Simulation summary

Q: What does MACE-MPA-0 (machine-learned potential) give for Sr2TiSnO6 (P4mm)?
A: The volume of the unit cell (Z = 1) is 131.4 Å³.

Task: estimate the HSE06 hybrid DFT result for Hf3ZrBi2P2 (P3m1).
Answer: unit cell volume 170.2 Å³ and number of formula units Z 1

Q: What does r²SCAN+rVV10 give for Pr2USe5 (Pnma)?
A: The volume of the unit cell (Z = 4) is 829.8 Å³.

Q: What does DFT-LDA give for Ag3GeS4 (I-42m)?
A: The unit cell volume (16 atoms) is 336.0 Å³ and the volume per atom is 21.00 Å³.

Q: What does DFT (PBEsol) give for Pd5AuCu8 (Amm2) (remark: doubtful: it relaxed to a cell whose proportions differ from the given one's by over 8%)?
A: The volume of the unit cell is 361.7 Å³ and the number of formula units Z is 2.

Task: estimate the DFT (PBE) result for TaNb2N3 (P-6m2).
Answer: volume of the unit cell 65.64 Å³ and number of formula units Z 1

Task: estimate the DFT-LDA result for NiCu3 (Cmmm).
Answer: volume of the unit cell 85.44 Å³ and number of formula units Z 2

Task: estimate the r2SCAN meta-GGA result for Nb2TaMo (Pmmm).
Answer: unit cell volume (Z = 1) 69.29 Å³

Q: What does HSE06 hybrid DFT give for GeSi7C8 (P3m1)?
A: The unit cell volume (16 atoms) is 167.5 Å³.

Task: estimate the MACE-MPA-0+D3(BJ) (machine-learned potential) result for moschelite (dimercury diiodide).
Answer: conventional cell volume (8 atoms) 290.0 Å³

Task: estimate the DFT (PBEsol) result for Zr4MoN5 (R-3m).
Answer: unit cell volume (hexagonal axes) 341.6 Å³ and number of atoms in the cell 30

Q: What does DFT (PBEsol) give for Hf4Sn2CN (P-3m1)?
A: The unit cell volume (8 atoms) is 133.0 Å³ and the volume per atom is 16.63 Å³.

Q: What does DFT (PBEsol) give for CsNdS2 (P63/mmc)?
A: The cell volume (8 atoms) is 236.7 Å³ and the volume per atom is 29.59 Å³.

Q: What does r2SCAN meta-GGA give for stannite copper cobalt tin sulphide?
A: The unit cell volume is 311.0 Å³ and the number of atoms in the cell is 16.

Task: estimate the rVV10 result for Nb10SeO3 (Amm2).
Answer: cell volume V 471.5 Å³ and number of formula units Z 2

Task: estimate the r2SCAN meta-GGA result for Th3B2C3 (P2/m).
Answer: volume of the unit cell (Z = 1) 129.5 Å³ and volume per atom 16.19 Å³

Q: What does r2SCAN meta-GGA give for YbAl26B54 (P6/mmm)?
A: The cell volume (81 atoms) is 693.4 Å³ and the volume per atom is 8.560 Å³.

Task: estimate the r²SCAN+rVV10 result for C9H11IO3 (P-1).
Answer: unit cell volume 471.8 Å³ and number of atoms in the cell 48

Task: estimate the HSE06 hybrid DFT result for Be2Nb (P6/mmm).
Answer: unit cell volume (Z = 1) 34.38 Å³ and volume per atom 11.46 Å³

Q: What does HSE06 hybrid DFT give for BeCaO2 (I-42d)?
A: The unit cell volume is 162.6 Å³ and the number of atoms in the cell is 16.

Task: estimate the PET-OMAD-S (machine-learned potential) result for Hf3Pd5 (P4/mmm).
Answer: unit-cell volume (Z = 1) 134.6 Å³

Task: estimate the r²SCAN+rVV10 result for Rb4NaY2TaO8 (Cmce).
Answer: cell volume V (Z = 4) 1014 Å³ and volume per atom 15.84 Å³

Q: What does r2SCAN meta-GGA give for Ca2C3 (Pnnm)?
A: The volume of the conventional unit cell is 170.3 Å³ and the number of formula units Z is 2.

Q: What does DFT (PBE) give for fluorite-type PtSn2 (Fm-3m)?
A: The volume of the unit cell is 286.3 Å³ and the number of atoms in the cell is 12.